Crystal; Symmetry; experimental value; Theory; Remark; K/G; Longitudinal speed of sound [km s⁻¹]; Shear sound velocity [km s⁻¹]; Average sound velocity [km s⁻¹]; Debye characteristic temperature [K]; Glass limit of κ_lat [W/m-K]
Ba₂OI₂; Ibam; -; r2SCAN+rVV10; -; 2.61; 2.88; 1.45; 1.62; 147; 0.30
SrPdSn6; Amm2; -; DFT-r2SCAN; metallic, and in good metals electrons carry most of the heat; 2.75; 3.08; 1.53; 1.71; 170; 0.38
Ta₂Se₉; P1̄; -; r2SCAN+rVV10; -; 1.79; 2.48; 1.40; 1.56; 157; 0.34
C7H6Cl4N2O2; Cc; -; r2SCAN+rVV10; -; 2.68; 3.44; 1.72; 1.93; 245; 0.70
Zr₃Ti₂Cu₃; Immm; -; DFT-r2SCAN; metallic, and in good metals electrons carry most of the heat; 3.51; 4.94; 2.24; 2.53; 291; 0.78
Ba3MgAg2; P4/mmm; -; DFT-r2SCAN; metallic, and in good metals electrons carry most of the heat; 1.88; 2.76; 1.54; 1.71; 154; 0.29
Pd₃PtAu₄; I4/mmm; -; DFT-r2SCAN; metallic, and in good metals electrons carry most of the heat; 4.26; 3.75; 1.59; 1.79; 211; 0.60
RhGa₂; Pnma; -; DFT-r2SCAN; metallic, and in good metals electrons carry most of the heat; 1.80; 5.22; 2.95; 3.28; 397; 1.0
CoPdGa₂; P4/mmm; -; DFT-r2SCAN; metallic, and in good metals electrons carry most of the heat; 2.77; 5.07; 2.50; 2.81; 355; 1.0
TmWC₂; Pnma; -; DFT-r2SCAN; metallic, and in good metals electrons carry most of the heat; 1.74; 5.66; 3.23; 3.59; 459; 1.2
NaVH3BP2O10; C2/c; -; r2SCAN+U; -; 1.52; 6.41; 3.80; 4.21; 586; 1.7
Zr₂Cu₂In; Cmmm; -; DFT-r2SCAN; metallic, and in good metals electrons carry most of the heat; 2.18; 4.83; 2.58; 2.88; 326; 0.81
FeBO₃; Pnma; "FeBO3 (R-3c): Debye temperature = 830.2 K (single crystal, 298 K, from elastic constants, Hill average from single-crystal elastic constants, Brillouin scattering); FeBO3 (trigonal, R-3c): longitudinal speed of sound = 9.385 km/s (298 K, Hill average of single-crystal stiffnesses, Brillouin scattering), transverse speed of sound = 5.186 km/s (298 K, Hill average of single-crystal stiffnesses, Brillouin scattering)"; r2SCAN+U; -; 2.04; 8.64; 4.70; 5.25; 743; 2.3
AgAuZn₆; R3̄; -; DFT-r2SCAN; metallic, and in good metals electrons carry most of the heat; 2.82; 3.94; 1.94; 2.17; 262; 0.71
Ca2SnGe; P21/m; -; DFT-r2SCAN; metallic, and in good metals electrons carry most of the heat; 1.47; 4.62; 2.76; 3.05; 301; 0.62
ScTi₄Co₅; P4/mmm; -; DFT-r2SCAN; metallic, and in good metals electrons carry most of the heat; 1.70; 6.38; 3.66; 4.07; 505; 1.3